Calculated properties

When NiSi2/AlGaAs2(001) is calculated with r2SCAN with HSE06 band edges (remark: this method failed a lab check: a barrier's change between two contacts on one III–V crystal; this method failed a lab check: a barrier's change between two nitrides or other such compounds on Si or Ge), the n-SBH is 1.18 eV and the p-SBH is 0.56 eV.
When an Au dopant on a Mn site in MnN (space group I4/mmm) (on 1 of 16 sublattice sites) is calculated with HSE06 (remark: doubtful: the cell isn't fully relaxed), the substitution energy is 5.56 eV.